Computed values

| Crystal | Space group | Case | Theory | Remark | Absorption edge at α = 10 μm⁻¹ [eV] | 589 nm reflectivity [%] | Optical constant n at 589 nm | Extinction coefficient at 589 nm | Optical constant n at 193 nm | Extinction coefficient at 193 nm |
|---|---|---|---|---|---|---|---|---|---|---|
| CeS<sub>4</sub>Zr | P4/mmm, No. 123 | superlattice with 1/1 periodicity | MS-PBEl | - | 1.350 | 40.90 | 3.259 | 1.980 | 2.026 | 1.500 |
| KTlC2O6 | R-3 | - | PBEsol | - | 2.991 | 12.53 | 2.096 | 0.000 | 2.097 | 0.366 |
| Ba2CPNBr2 | Cm | - | GW (G0W0@HSE06) | - | 4.940 | 9.567 | 1.896 | 0.000 | 1.613 | 0.676 |
| PbSrAsBr | R3m | on the lattice of PbSrPBr | r²SCAN+rVV10 | - | 2.394 | 29.55 | 3.377 | 0.128 | 1.004 | 1.912 |
| ordered Sr<sub>0.5</sub>Ca<sub>0.5</sub>Se<sub>2</sub> | P4/nbm, No. 125 | using the SrCaTe<sub>4</sub> cell parameters | r²SCAN | - | 3.323 | 22.11 | 2.758 | 0.201 | 1.298 | 1.819 |
| BaO<sub>6</sub>SbTa | P312, No. 149 | - | PBEsol | - | 3.980 | 12.23 | 2.075 | 0.000 | 1.823 | 0.641 |
| Mn<sub>3</sub>O<sub>6</sub>W | R-3, No. 148 | molybdenum at the tungsten position (MoW) (site 1 of 2), on 1 of 4 sublattice sites | PBEsol | not the ground state | 0.698 | 16.22 | 1.989 | 0.750 | 2.030 | 1.352 |